First-principles data

At the r2SCAN level, SrVO3F [#62] shows a unit-cell volume of 306.7 Å³ and a number of atoms in the cell of 24.
At the PET-OMAD-S (machine-learned potential) level, TiCuAl4 [#139] shows a unit-cell volume (12 atoms) of 218.0 Å³.
According to PBE, Cd2SeTe [#115] has a volume of the conventional unit cell of 132.1 Å³ and a number of atoms in the cell of 4.
According to r2SCAN, YbMn2Pb2 [#139] (remark: not the ground state; doubtful: it relaxed to a cell whose proportions differ from the given one's by over 8%) has a unit cell volume (10 atoms) of 252.7 Å³.
At the PET-OMat-S (machine-learned potential) level, PtSi [#129] shows a cell volume V of 59.71 Å³, a number of formula units Z of 2 and a volume per atom of 14.93 Å³.
At the SevenNet-l3i5 (machine-learned potential) level, BaY2Hg4 [Immm] shows a unit cell volume (14 atoms) of 418.0 Å³.
At the vdW-DF3-opt2 level, ZnAs [Pbca] shows a unit-cell volume (16 atoms) of 313.9 Å³.
At the r2SCAN level, Sc4N2O3 [#12] shows a volume of the unit cell (Z = 2) of 223.1 Å³.
According to r²SCAN+U, Ra2CrF6 [I4/mmm] has a cell volume V (Z = 2) of 295.7 Å³.
At the r²SCAN+SOC level, Rh2PtCu3 [Pm] shows a unit cell volume (6 atoms) of 77.99 Å³.
According to PBEsol, NaRhS2 [#166] has a cell volume V (hexagonal axes, Z = 3) of 208.1 Å³ and a volume per atom of 17.34 Å³.
At the BLYP level, inyoite (CaB3O3(OH)5·4H2O) shows a unit cell volume of 1056 Å³ and a number of atoms in the cell of 116.
At the r2SCAN level, ZrWGe [Pnma] shows a unit-cell volume of 209.5 Å³, a number of atoms in the cell of 12 and a volume per atom of 17.46 Å³.
According to r²SCAN+rVV10, Ba3MgSb2O9 [P63/mmc] has a cell volume V (Z = 2) of 424.5 Å³ and a volume per atom of 14.15 Å³.
At the r2SCAN level, β-Co2P2O7 shows a volume of the conventional unit cell (Z = 2) of 237.3 Å³.
According to r2SCAN, Pd4Be3Si [#227] has a cell volume V of 1517 Å³, a number of formula units Z of 16 and a volume per atom of 11.85 Å³.
At the PBEsol level, Cs2SnHgCl6 [R-3] shows a conventional cell volume (hexagonal axes) of 933.0 Å³ and a number of atoms in the cell of 30.
At the PBEsol level, Si5GeN8 [R-3m] shows a volume of the conventional unit cell (hexagonal axes) of 362.7 Å³ and a number of formula units Z of 3.
According to r2SCAN, La14AlBi [P4/mmm] has a unit cell volume of 555.4 Å³ and a number of atoms in the cell of 16.
According to PET-OMat-S (machine-learned potential), Na2AcYS4 [P2/m] has a unit cell volume of 203.1 Å³ and a number of atoms in the cell of 8.
According to r²SCAN+SOC, WIr2In [P4/mmm] has a unit cell volume (Z = 1) of 63.26 Å³.
According to LDA, PtSeTe [#156] has a unit cell volume of 65.62 Å³ and a number of atoms in the cell of 3.
According to r2SCAN, CuAu-ordered Ga2PAs [P-4m2] has a volume of the conventional unit cell (4 atoms) of 85.99 Å³ and a volume per atom of 21.50 Å³.
According to r2SCAN, IrPtCuAl [F-43m] has a unit cell volume (16 atoms) of 214.4 Å³.